{"compound": "KBa2OsO6", "space_group": "P21/c", "method": "DFT-r2SCAN", "density [g/cm³]": 6.14, "energy above competing phases [meV/atom]": -2, "cohesive energy [eV/atom]": 5.13, "states at Fermi level [per eV per atom]": 0.27}
{"compound": "HgBiAgI6", "space_group": "C2", "method": "r²SCAN with spin-orbit coupling", "valley splitting of the valence edge in r2SCAN [meV]": 0.000}